[MACE-MPA-0 (machine-learned potential)] Cu₂HgGeS₃Se (Cm, monoclinic): volume of the unit cell (Z = 2) = 342.1 Å³
[SevenNet-0 (machine-learned potential)] ZnBi₂ZrO₆ (R3, rhombohedral): unit-cell volume (hexagonal axes, Z = 3) = 427.3 Å³, volume per atom = 14.24 Å³
[r²SCAN] Hf₂Cr₄Ge₃C₃ (C2/c, monoclinic): unit-cell volume (48 atoms) = 613.4 Å³
[r²SCAN] CaMgAgAuZn (C222₁, orthorhombic): cell volume (20 atoms) = 422.9 Å³